First-principles data

At the DFT-r2SCAN level, Ru2NiSi [#123] shows an E_f of -0.3 eV/atom. According to MS2, YAB (YAl3(BO3)4) [R32] has a sound velocity, longitudinal of 9.26 km/s, a speed of sound (shear) of 4.88 km/s and a characteristic Debye temperature Θ of 771 K. As measured, YAl3(BO3)4 (R32) has a Debye temperature of 820 K (calorimetric, approximate, from specific heat at 1.5-25 K). At the r²SCAN+rVV10 level, Y4As2TeSe [#10] shows a hyperbolic bandwidth of 0.00 eV and an absorptive part ε_2 of the interband dielectric function averaged from 800 to 2500 nm of 4.5. At the r²SCAN+U shifted to the HSE06 gap level, Pb2V5O12 [#13] shows a lowest photon energy with direct absorption coefficient α_dir ≥ 1 μm⁻¹ of 3.39 eV, a calculated absorption edge offset above E_g of 0.05 eV, a lowest photon energy with direct absorption coefficient α_dir ≥ 10 μm⁻¹ of 5.01 eV, an α_direct at λ = 589 nm of 0.00 per μm and a maximum theoretical PV efficiency for a 0.5-micrometer-thick absorber (direct absorption only) of 1.8 %. At the DFT-PBEsol level, AgTl3As2Se2 [#115] (remark: without LO-TO splitting) shows a maximum zone-center phonon frequency (no LO-TO splitting) of 184 1/cm. According to DFT-r2SCAN, In3GaO6 [#206] has an average Bader charge of In of 1.95 e, an average Bader charge of Ga of 1.99 e and an average Bader charge of O of -1.31 e. At the r²SCAN+rVV10 level, Pd(111) on PbWO4(001) (scheelite structure) (remark: this method failed a lab check: a work of adhesion's change between two substrates) shows a work of separation (WoS) of 0.880 J m-2, an adhesion work (no more than twice the surface energy of the metal) of 0.876 J m-2 and a contact angle of 122 deg. According to r²SCAN+rVV10 with HSE06 band edges, a Li-for-Mg substitution (Li_Mg) in MgCd4S5 [#160] has an emission FWHM at room temperature for electron capture in charge state 0 of 0.51 eV. At the r²SCAN+rVV10 level, a tetragonal YSi2(001)/orthorhombic InPO4(010) stack (remark: this method failed a lab check: work of separation) shows a work of interfacial separation of 1.57 J m-2. At the DFT-r2SCAN level, HfTa5Nb6 [#71] shows an occupation n_5d per Hf atom of 3.0, an E_F-referenced center of mass of the occupied Hf 5d partial DOS of -1.62 eV, an occupation n_5d per Ta atom of 4.0, an E_F-referenced center of mass of the occupied Ta 5d partial DOS of -1.62 eV, an occupation n_4d per Nb atom of 4.3 and an E_F-referenced center of mass of the occupied Nb 4d partial DOS of -1.67 eV. At the DFT-HSE06 level, Lu3Al5O12 garnet shows a calculated band gap E_g of 6.6 eV. Measurements on Lu3Al5O12 (Ia-3d) find an optical gap of 7.5 eV (garnet, Ce3+-activated phosphor host). According to HSE06 + spin-orbit coupling, holes in PtGeS [Pca21] has a peak τ-scaled power factor σS²/τ at room temperature of 23 ×10¹⁰ W/(m K² s), a peak τ-scaled power factor σS²/τ at 600 K of 58 ×10¹⁰ W/(m K² s) and a peak τ-scaled power factor σS²/τ at 900 K of 84 ×10¹⁰ W/(m K² s). According to DFT-r2SCAN, Sc5PdAu4 [#123] has a Sc 3d PDOS at E_F (states/eV/Sc atom) of 0.73, a Pd 4d PDOS at E_F (states/eV/Pd atom) of 0.18 and an Au 5d PDOS at E_F (states/eV/Au atom) of 0.090. According to DFT-HSE06, Sn3Ge2SiN8 [R3m] (+1% uniaxial strain along [1-100], other dimensions held) has a calculated band gap E_g of 1.9 eV. At the r²SCAN+U level, Li2CoSi2O6 [#43] shows a calculated lowest direct bandgap of 4.09 eV. According to DFT-r2SCAN, La3Ag3In8 [Immm] has a maximum ρλ over the transport axes of 65.9 ×10⁻¹⁶ Ω m². According to DFT-HSE06, LiV(HPO4)(PO4) [P21] has a calculated lowest direct bandgap of 2.73 eV. At the DFT-HSE06 level, NiCoGeO4 [#74] shows a magnitude of the largest Co magnetic moment within atomic spheres of 2.62 Bohr magnetons, a magnitude of the largest Ni magnetic moment within atomic spheres of 1.72 Bohr magnetons and a magnitude of the largest O magnetic moment within atomic spheres of 0.10 Bohr magnetons. According to r²SCAN+U, CaFeGaO4 [Cmcm] (at 600 K) has a lattice thermal conductivity κ_L of 8.1 W/(m K), a κ_lat without phonon-isotope scattering of 8.2 W/(m K), a lattice thermal conductivity at a grain size of 100 nm of 6.7 W/(m K), a lattice thermal diffusivity α_L of 2.7 mm²/s, a constant-volume volumetric heat capacity ρc_v of 2.97 MJ/(m³ K) and a C_v-weighted anharmonic phonon linewidth as % of frequency of 3.0. According to DFT-HSE06, Cs2AgVS4 [#70] has a calculated band gap E_g of 2.4 eV. According to DFT-r2SCAN, Hf5Zr3 [#25] has an absorptive part of the interband relative permittivity at 0.5 eV of 21, an absorptive part of the interband relative permittivity at 0.75 eV of 42, an absorptive part of the interband relative permittivity at 1 eV of 45, an absorptive part of the interband relative permittivity at 1.25 eV of 31, an absorptive part of the interband relative permittivity at 1.5 eV of 29 and an absorptive part of the interband relative permittivity at 2 eV of 30. At the DFT-HSE06 level, MgCd2Sb2 [#137] shows a calculated lowest direct bandgap of 0.55 eV. At the r²SCAN+rVV10 level, Ag2BeSnSe4 [#82] shows an E_f of -0.4 eV/atom. At the DFT-HSE06 level, S 2p3/2 core electrons in stannite-type Ag2ZnSnS4 shows a core-level binding energy referenced to the VBM of 160.84 eV.